Computed values

r2SCAN predicts that Sr2Pt4AgSn3 (P-4m2, #115) has a width of the hyperbolic region of 0.00 eV and an average interband ε₂ between 800 and 2500 nm of 31.
r2SCAN+rVV10 predicts that R-3m Sb(01-15) on Cc Cu2SiSe3(010) (remark: this method failed a lab check: work of separation) has a work of separation of 0.30 J m⁻².
r2SCAN gives Hf2Ni2InBi (I-42d, #122) (temp. 600 K) a median mean free path of heat-carrying phonons of 36 nm, a median group velocity of heat-carrying phonons of 2.3 km/s and a median phonon lifetime (heat-carrying modes) of 13 ps.
r2SCAN predicts that D03 Fe3Co (Fm-3m) has an average linear thermal expansivity at T = 300 K of 10.3 10⁻⁶/K, a mean αL (300–1000 K) of 11.4 10⁻⁶/K, a direction-averaged linear thermal expansivity at 300 K from a full quasi-harmonic calculation of 10.9 10⁻⁶/K, an electronic contribution to the thermal expansion coefficient of 0.2 10⁻⁶/K, a Grüneisen parameter γ at 300 K of 1.80 and a thermal pressure slope αV·KT at 300 K of 5.9 MPa/K.
r2SCAN+rVV10 predicts that Rb3Ca2I2Cl5 (I4/mmm, #139) has a m*_DOS (electrons) of 0.38 m_e, a Nc at 300 K of 5.9e+18 cm^-3, an energy offset of the second conduction band from the first of 0.14 eV, a mh* of 4.0 m_e, a valence band DOS mass of 6.7 m_e and an effective density of states in the valence band at 300 K of 4.3e+20 cm^-3.
PBEsol gives Sc2YAl2N5 (R3m, #160) a formation enthalpy of -1.59 eV/atom.
LDA predicts that Zn4S2SeTe (I-42m) has a lowest zone-center optical phonon frequency (negative if imaginary) of 74.88 cm^-1.
r2SCAN+rVV10 predicts that a-ZrO2–Bi2O3–TiO2 (90.1 mol% ZrO2, 4.7 mol% Bi2O3, 5.2 mol% TiO2) (remark: a learned potential made the glass; this method failed its lab check; its conductivities tend to be low) has a kAF (T = 600 K) of 1.14 W/mK.
r2SCAN gives ordered Mg0.5Cd0.5S (R-3m, #166) (temp. 300 K) an a-axis lattice thermal conductivity of a single 100 nm grain of 2.5 W/mK, a lattice thermal conductivity along the b axis within a single 100 nm grain of 2.5 W/mK and a c-axis lattice thermal conductivity of a single 100 nm grain of 1.8 W/mK.
r2SCAN + spin-orbit coupling predicts that Ta5CrFe4 (P4/mmm, #123) has a mL(Cr) with spins along the a direction of -0.029 μB.
r2SCAN gives Fe4Ni3 (I4/mmm) a magnetization of 2.00 T and a Fermi-level spin polarization of -70 %.
HSE06+BSE gives KInW2O8 (P-3m1, #164) a binding energy of the lowest zero-momentum exciton of 2.307 eV, a photon energy of the first optically allowed exciton resonance of 4.119 eV and a real part of the complex refractive index at 589 nm with excitonic effects of 1.805.
r2SCAN gives CrRhP (Pnma, #62) a Bader volume averaged over Cr sites of 10.6 Å³, a Bader volume averaged over Rh sites of 15.4 Å³ and a Bader volume averaged over P sites of 14.4 Å³.
r2SCAN+rVV10 with HSE06 band edges predicts that orthorhombic BaTiO3 (010)/perovskite LaRhO3 (001) has a VBM of BaTiO3 relative to LaRhO3 of -1.62 eV and a CBM of BaTiO3 relative to LaRhO3 of -0.25 eV.
HSE06 predicts that Sb_As at the TiN(001)/In0.5Ga0.5As(001) interface (1.44×10¹⁴/cm²) (remark: an idealized interface; the same calculation in r2SCAN failed its lab check on Si and Ge) has an interfacial segregation energy relative to bulk In0.5Ga0.5As of -0.37 eV.
HSE06 predicts that MnTiV2O6 (P1, #1) has a maximum magnitude of the atomic-sphere moment μ(Mn) of 4.09 μB and a maximum magnitude of the atomic-sphere moment μ(V) of 1.54 μB.
PBEsol predicts that BaCu2HfTe4 (I222, #23) has a formation enthalpy of -0.58 eV/atom.
r2SCAN gives Zr6CrSn2 (P-62m, #189) a free-carrier plasma frequency of 1.95 eV, a root mean square (RMS) electron velocity on the Fermi surface of 2.16 ×10⁵ m/s, a ρ·λ of 29.4 ×10⁻¹⁶ Ω m², a lowest plasma frequency ωp of 1.41 eV, a largest principal plasma frequency of 2.73 eV and a resistivity scaling figure of merit ρλ for the best axis of 15.7 ×10⁻¹⁶ Ω m².
r2SCAN+rVV10 predicts that Zr2Te3 (C2/c) has a real part of the dielectric function at 633 nm of 5.4 and an absorptive part ε2 of the complex permittivity for 633 nm light of 9.3.
r2SCAN gives La2Rh2Ga3 (C2/m) a Vzz(La) of -12.7 ×10²¹ V/m², a η of the EFG at La of 0.69, a size of the La NMR quadrupolar coupling CQ of 63.3 MHz, a highest ν_NQR(La) of 12.9 MHz, a Vzz(Rh) of 11.9 ×10²¹ V/m² and a η of the EFG at Rh of 0.18.
r2SCAN gives TiV2Pt9 (P4/mmm, #123) a density of states at the Fermi level of 0.68 per eV per atom.
r2SCAN gives Ba3VO6 (Cmc2_1, #36) a cell volume per atom of 19.8 Å³ per atom.
r2SCAN+U gives SrZnPuO5 (C2/c, #15) a Vzz(Sr) of 12.3 ×10²¹ V/m², a η of the EFG at Sr of 0.24, a size of the Sr NMR quadrupolar coupling CQ of 91.0 MHz, a highest ν_NQR(Sr) of 15.1 MHz, a Vzz(Zn) of 4.94 ×10²¹ V/m² and a η of the EFG at Zn of 0.63.
WC predicts that Ir2In2B (Immm, #71) has an electronic density of states near the Fermi level (within about 0.2 eV) of 0.319 states/eV per atom.
r2SCAN+rVV10 with HSE06 band edges gives tetragonal InGaP2 (112) [zincblende (110)]/cubic AlAs (110) a VBM of InGaP2 relative to AlAs of 0.204 eV and a CBM of InGaP2 relative to AlAs of 0.00511 eV.
HSE06 gives LiBeP (P6_3mc, #186) a calculated band gap of 2.15 eV.
r2SCAN gives scheelite-type AgTcO4 a formation enthalpy of -1.23 eV/atom.
r2SCAN gives NaDyP2S6 (P-1, #2) (remark: 4f levels left out) an energy above the ground-state hull of 0.0 meV atom⁻¹ and a crystal density of 3.23 g/cm^3.
r2SCAN + spin-orbit coupling predicts that hole carriers in rock-salt CaSe (Fm-3m, #225) has a thermopower at 300 K for a doping level of 1e+18 cm⁻³ of 485 μV K⁻¹, a thermopower at 300 K for a doping level of 1e+19 cm⁻³ of 289 μV K⁻¹, a thermopower at 300 K for a doping level of 1e+20 cm⁻³ of 118 μV K⁻¹ and a thermopower at 300 K for a doping level of 1e+21 cm⁻³ of 33 μV K⁻¹.
r2SCAN+rVV10 gives a film of hexagonal Mg (0001) on cubic Fe (111) a work of separation of 2.55 J m⁻², a minimum interfacial distance of 2.58 Å and a work function of Mg minus that of Fe of 0.0137 eV.
r2SCAN with HSE06 band edges gives a substitutional chlorine impurity at the oxygen site in Y4Zr3O12 (P-1, #2) (Wyckoff position 2i (0.41, 0.58, 0.18)) a (0/+) donor level above the valence band of 4.85 eV and a (0/+) donor level below the conduction band of 0.98 eV.
r2SCAN+rVV10 predicts that LaO (P6_3/m, #176) has an imaginary part of the interband dielectric function at 3 eV of 2.0 and an imaginary part of the interband dielectric function at 5 eV of 1.1.